{"formula": "orthorhombic ZrTiSb", "sg": "Pnma", "xc": "DFT-r2SCAN", "absolute value of the nuclear quadrupole coupling constant of titanium [MHz]": 12.9, "highest zero-field quadrupole resonance frequency of the Ti nuclei [MHz]": 2.72, "Vzz at the Sb nucleus [×10²¹ V/m²]": 3.98, "electric field gradient asymmetry η at the antimony nucleus": 0.13, "absolute value of the nuclear quadrupole coupling constant of antimony [MHz]": 52.3, "highest zero-field quadrupole resonance frequency of the Sb nuclei [MHz]": 15.6}
{"formula": "amorphous Al73Mg27 oxide", "xc": "r2SCAN+rVV10", "remark": "a learned potential made the glass; this method failed its lab check; its conductivities tend to be low", "kAF (T = 300 K) [W/(m·K)]": 1.47, "thermal diffusivity κ/(ρc) at 300 K [mm²/s]": 0.604}
{"formula": "orthorhombic Sc4AsTe3", "sg": "Cmmm", "xc": "DFT-r2SCAN", "electron-phonon coupling strength": 0.31, "relative contribution of the three lowest phonon branches to λ [%]": 15, "Tc [K]": 0.00, "superconducting critical temperature Tc (anisotropic calculation) [K]": 0.00, "phonon-enhanced Sommerfeld coefficient [mJ/(K² mol of formula units)]": 14, "total DOS at the Fermi level (both spins) [per eV per atom]": 0.56}
{"formula": "La5YO9", "sg": "P31m", "xc": "DFT-PBEsol", "direction-averaged hole mass mh (harmonic mean) [m₀]": 2.292, "shear modulus (VRH average) [GPa]": 43.56, "Hill Young's modulus EH [GPa]": 117.2, "elastic stiffness constant C11 [GPa]": 217.4, "elastic stiffness constant C12 [GPa]": 132.3}
{"formula": "orthorhombic Fr2LiMnO4", "sg": "Cmc2_1", "xc": "r2SCAN+U", "Vzz at the Li nucleus [×10²¹ V/m²]": 0.11, "electric field gradient asymmetry η at the lithium nucleus": 0.28, "absolute value of the nuclear quadrupole coupling constant of lithium [MHz]": 0.107, "highest zero-field quadrupole resonance frequency of the Li nuclei [MHz]": 0.054, "Vzz at the Mn nucleus [×10²¹ V/m²]": -0.65, "electric field gradient asymmetry η at the manganese nucleus": 0.23}
{"formula": "cubic ZrW", "sg": "Fd-3m", "xc": "OFR2", "electronic DOS in a window of about ±0.2 eV centered on the Fermi energy [states/eV per atom]": 1.157, "Fermi-surface average of vF [10⁵ m/s]": 5.139}
{"formula": "monoclinic Ba7In2Se6F8", "sg": "C2/m", "case": "p-type carriers", "xc": "r2SCAN with spin–orbit coupling", "thermopower at 300 K for a doping level of 1e+18 cm⁻³ [μV K⁻¹]": 548, "thermopower at 300 K for a doping level of 1e+19 cm⁻³ [μV K⁻¹]": 350, "thermopower at 300 K for a doping level of 1e+20 cm⁻³ [μV K⁻¹]": 156, "thermopower at 300 K for a doping level of 1e+21 cm⁻³ [μV K⁻¹]": 45}
{"formula": "tetragonal Ti2Fe2Rh2InAl", "sg": "P-4m2", "xc": "DFT-r2SCAN", "L*": 76, "CIELAB a*": -1, "b* value": -4, "CIELAB chroma": 4}
{"formula": "tetragonal Ti2CrIr2CuGa2", "sg": "P-4m2", "case": "P-4m2 site ordering, fraction of unlike pairs = 33%", "xc": "DFT-r2SCAN", "average volume per atom [Å³/atom]": 14}
{"formula": "orthorhombic Ti9Se2", "sg": "Pbam", "case": "dilute Pt dopant", "xc": "DFT-r2SCAN", "remark": "it replaces Ti", "ΔH_sol at saturation [eV]": 0.77, "volume change [Å³ per solute atom]": -6.6}
{"formula": "Cu2CdPbS2Se2", "sg": "Fmm2", "xc": "PET-OMat-S (machine-learned potential)", "compression modulus [GPa]": 54}
{"formula": "hexagonal YNbN2", "sg": "P6_3/mmc", "case": "T = 600 K", "xc": "DFT-r2SCAN", "phonon frequency below which 50% of the heat is carried [cm^-1]": 169, "phonon frequency below which 90% of the heat is carried [cm^-1]": 217}
{"formula": "monoclinic La(CN2)Cl", "sg": "P2_1/m", "case": "T = 300 K", "xc": "DFT-r2SCAN", "lattice thermal conductivity along the a axis [W/(m·K)]": 4.0, "b-axis lattice thermal conductivity [W/(m·K)]": 4.2, "lattice thermal conductivity along the c axis [W/(m·K)]": 2.8}
{"formula": "Hf3Nb3Ru4Ir2", "sg": "P4/mmm", "xc": "DFT-PBEsol", "lowest zone-center optical phonon frequency (negative if imaginary) [cm^-1]": -83.85}
{"formula": "BaFeOsO6", "sg": "P312", "xc": "DFT-HSE06", "calculated band gap Eg [eV]": 1.2}
{"formula": "CaF2", "sg": "Fm-3m", "case": "La on Ca's site next to Na on Ca's site", "xc": "PBE0", "remark": "the host may rearrange around La_Ca–Na_Ca(-2)", "(2-/1-) defect level above the top of the valence band [eV]": 9.53}
{"formula": "Sc2HfCu4Si4", "sg": "Immm", "xc": "DFT-r2SCAN", "remark": "metallic, and in good metals electrons carry most of the heat", "B/G": 1.50, "speed of longitudinal sound waves [km/s]": 6.38, "transverse elastic wave velocity vt [km/s]": 3.79, "Debye sound velocity vD [km/s]": 4.19, "Debye temperature (ΘD) [K]": 510, "κL,min [W/(m·K)]": 1.3}
{"formula": "orthorhombic CuAuIn2S4", "sg": "Fmm2", "xc": "DFT-r2SCAN", "refractive index for light polarized along the a axis": 2.855, "refractive index for light polarized along the b axis": 2.594, "refractive index nc (E ∥ c)": 2.804}
{"formula": "TiNb4Mo3", "sg": "Pmmm", "xc": "DFT-r2SCAN", "electrical resistivity due to phonon scattering at 300 K along the least resistive direction [uOhm cm]": 14.19}
{"formula": "orthorhombic ordered GaSe0.5S0.5", "sg": "Pmn2_1", "xc": "DFT-r2SCAN", "density [g/cm³]": 4.235, "mean NN distance [angstrom]": 2.355, "lattice constant a [angstrom]": 3.748, "c-axis length [angstrom]": 9.207, "⟨dNN⟩ (Ga site, 4-fold coordination) [angstrom]": 2.406}
{"formula": "Zr3N4", "sg": "Pnma", "xc": "DFT-r2SCAN", "density [g/cm³]": 6.12, "atomization energy per atom [eV per atom]": 6.81, "measured": "Zr3N4 (cubic (c-Zr3N4), I-43d): density 7.15 g/cm³"}
{"formula": "rhombohedral Ti2In2N (10-14)", "sg": "R-3m", "case": "TiIn-terminated, with N beneath", "xc": "DFT-r2SCAN", "vacuum work function [eV]": 3.9}
{"formula": "orthorhombic Fe3Co", "sg": "Cmmm", "xc": "DFT-r2SCAN", "11 component of the elastic stiffness tensor in Voigt notation [GPa]": 279, "12 component of the elastic stiffness tensor in Voigt notation [GPa]": 146, "13 component of the elastic stiffness tensor in Voigt notation [GPa]": 151, "22 component of the elastic stiffness tensor in Voigt notation [GPa]": 288, "23 component of the elastic stiffness tensor in Voigt notation [GPa]": 156, "33 component of the elastic stiffness tensor in Voigt notation [GPa]": 287}
{"formula": "double perovskite Ba2ScSbO6", "case": "conduction electrons", "xc": "r2SCAN with spin–orbit coupling", "thermopower at 300 K for a doping level of 1e+18 cm⁻³ [μV K⁻¹]": -518, "thermopower at 300 K for a doping level of 1e+19 cm⁻³ [μV K⁻¹]": -322, "thermopower at 300 K for a doping level of 1e+20 cm⁻³ [μV K⁻¹]": -142, "thermopower at 300 K for a doping level of 1e+21 cm⁻³ [μV K⁻¹]": -38}